Computed values

crystal & space group & theory & remark & result \\
\hline
SnS$_2$ & Ibam, #72 & HSE06+D3 & - & unit-cell volume (Z = 4) 328.3 Å³; volume per atom 27.36 Å³ \\
Ti2MoPd3Ge3 & Amm2 & DFT (LDA) & - & cell volume V (18 atoms) 266.4 Å³; volume per atom 14.80 Å³ \\
GaIn$_3$N$_4$ & P$\bar{4}$3m, #215 & GFN1-xTB (tight binding) & - & unit cell volume 128.4 Å³; number of formula units Z 1; volume per atom 16.05 Å³ \\
PbZn$_3$Sn$_4$Se$_2$Te$_6$ & Pm, #6 & PET-OMAD-S (machine-learned potential) & - & conventional cell volume (Z = 1) 460.2 Å³ \\
AsI$_3$ & P$\bar{1}$, #2 & r²SCAN+D4 & - & conventional cell volume 323.0 Å³; number of formula units Z 2 \\
V$_7$S$_{13}$ & P$\bar{1}$, #2 & r²SCAN+rVV10 & - & unit-cell volume 1451 Å³; number of atoms in the cell 80; volume per atom 18.14 Å³ \\
NbTa$_3$ & Cmcm, #63 & PET-OMAD-S (machine-learned potential) & - & conventional cell volume 282.3 Å³; number of formula units Z 4 \\
AlB$_5$N$_3$P$_3$ & Amm2, #38 & r²SCAN+rVV10 & - & cell volume V 299.3 Å³; number of atoms in the cell 24 \\
Al$_4$In$_3$P$_6$As & R3m, #160 & DFT-PBEsol & - & unit cell volume (hexagonal axes) 958.7 Å³; number of formula units Z 3 \\
SnCdMgO$_3$ & P4mm, #99 & r²SCAN+D3(BJ) & - & conventional cell volume (12 atoms) 188.5 Å³ \\
Mg$_2$BaAs$_2$O$_8$ & R$\bar{3}$, #148 & r²SCAN+D4 & - & unit cell volume (hexagonal axes) 499.9 Å³; number of formula units Z 3; volume per atom 12.82 Å³ \\
Mg3Ca & Fm-3m & r²SCAN-L & - & cell volume V (Z = 4) 401.5 Å³; volume per atom 25.09 Å³ \\
GeBiSbSe4 & R3m & DFT (LDA) & - & volume of the unit cell (hexagonal axes, Z = 3) 522.0 Å³ \\
Al$_2$Mg$_{25}$O$_{28}$ & R$\bar{3}$m, #166 & DFT (r2SCAN) & - & volume of the conventional unit cell (hexagonal axes, Z = 3) 1541 Å³ \\
RhCo$_7$Cr & Imm2, #44 & DFT (r2SCAN) & doubtful & volume of the unit cell (Z = 2) 206.6 Å³; volume per atom 11.48 Å³ \\
MoSTe & R3m & PET-OMat-S+D3(BJ) (machine-learned potential) & - & unit cell volume (hexagonal axes, 9 atoms) 180.7 Å³ \\